First-principles data

Crystal & Symmetry & Method & Remark & Result \\
\hline
Al$_{5}$C$_{3}$N & P6$_{3}$mc, No. 186 & DFT (r2SCAN) & - & net magnetic moment 0.00 μB/formula unit \\
RbZn2NpCl8 & R-3 & r2SCAN+rVV10 & - & magnetic moment 4.00 μB per formula unit \\
Ga$_{3}$Ir(NO$_{2}$)$_{4}$(NO$_{3}$)$_{16}$ & P1, No. 1 & r2SCAN+rVV10 & the magnetic order is undecided & total magnetic moment 2.00 μB per formula unit \\
Rb$_{3}$NiPu$_{2}$O$_{9}$ & P-3m1, No. 164 & r2SCAN+U & - & magnetic moment per formula unit 5.00 μB \\
chalcopyrite AgFeSe$_{2}$ & - & hybrid DFT (HSE06) & - & magnetic moment 0.00 μB/formula unit \\
Ho$_{3}$Ta$_{2}$B$_{10}$ & C2/m, No. 12 & DFT-PBE & 4f moments left out & total magnetization per formula unit 0.00 μ_B \\
LuBiMoO$_{6}$ & Pca2$_{1}$, No. 29 & DFT-PBEsol & - & total spin moment per formula unit 0.00 μB \\
CeZnPb & P6$_{3}$/mmc, No. 194 & hybrid DFT (HSE06) & another spin order may be lower & net magnetic moment 1.15 μB per formula unit \\
Cs$_{2}$NaTiF$_{6}$ & C2/m, No. 12 & r2SCAN+U & the magnetic order is undecided & total magnetic moment 1.0 μB per formula unit \\
Ag2Cr2SiS6 & C2/m & HSE12 & not the ground state & total magnetic moment 6.00 μB per formula unit \\
YNb$_{3}$O$_{6}$ & R32, No. 155 & hybrid DFT (HSE06) & - & net magnetic moment 0.00 μB per formula unit \\
Li$_{2}$InAlTeSe$_{3}$ & Pc, No. 7 & r2SCAN+rVV10 & - & magnetic moment per formula unit 0.00 μB \\
BiAs$_{3}$O$_{6}$ & P4$_{3}$32, No. 212 & DFT (r2SCAN) & - & magnetic moment 0.00 μB per formula unit \\
CaGaBr & P-3m1 & r2SCAN+rVV10 & - & magnetic moment per formula unit 0.00 μB \\
NaLi(BF$_{4}$)$_{2}$ & I-4m2, No. 119 & DFT (r2SCAN) & - & magnetic moment 0.00 μB/formula unit \\
PtPSCl & Pc, No. 7 & DFT (r2SCAN) & - & total magnetic moment 0.00 μB per formula unit \\
SrSm$_{3}$C & Pm-3m, No. 221 & DFT (r2SCAN) & 4f moments left out; the magnetic order is undecided & total spin moment per formula unit 0.48 μB \\
Mn$_{2}$Sc$_{2}$S$_{5}$ & C222$_{1}$, No. 20 & r2SCAN+rVV10 & - & total spin moment 0.00 μB per formula unit \\
Ta$_{6}$O & P-1, No. 2 & DFT (r2SCAN) & - & net moment per formula unit 0.00 μB \\
antiperovskite Ti$_{3}$InN & - & DFT (r2SCAN) & - & magnetic moment per formula unit 0.00 μB \\
δ-Pd2Al3 & P-3m1 & DFT (r2SCAN) & - & net moment per formula unit 0.00 μB \\
PdPtI$_{4}$ & P2$_{1}$, No. 4 & HSE06+D3 & - & net moment 0.00 μB/formula unit \\
YbSn(PO4)2 & C2/c & DFT (r2SCAN) & - & net magnetic moment 0.14 μB/formula unit \\
Li$_{2}$ReCl$_{6}$ & P-31m, No. 162 & DFT (r2SCAN) & not the ground state & magnetic moment 3.00 μB/formula unit \\
BaCu$_{6}$P$_{2}$ & P4/mmm, No. 123 & DFT (r2SCAN) & - & total spin moment 0.00 μB per formula unit \\
Mg$_{3}$Au$_{15}$Zn$_{7}$In$_{3}$ & R3, No. 146 & DFT (r2SCAN) & - & magnetic moment 0.00 μB per formula unit \\
MgHg2CdSe4 & I-42m & DFT (r2SCAN) & - & magnetic moment 0.00 μB per formula unit \\
NiIr & R-3m & DFT (r2SCAN) & - & net moment 1.3 μB/formula unit \\
Li3TaO4 & I4/mmm & r2SCAN+rVV10 & - & magnetic moment 0.00 μB/formula unit \\
Hf2TeO6 & P21 & DFT (r2SCAN) & - & magnetic moment 0.00 μB per formula unit \\
Ba$_{3}$RhO$_{5}$ & Immm, No. 71 & DFT (r2SCAN) & the magnetic order is undecided & magnetic moment 1.00 μB/formula unit \\
Ti$_{6}$TlB$_{11}$ & Pmmn, No. 59 & DFT (r2SCAN) & the magnetic order is undecided & magnetic moment per formula unit 0.19 μB \\